DFT results

We ran r²SCAN+rVV10 on NTe2O7 (No. 62) and found that its volume is 14.4 A^3/atom.
We ran r²SCAN+rVV10 on KNaTeBr6 (P312) and found that its volume is 34.9 A^3/atom.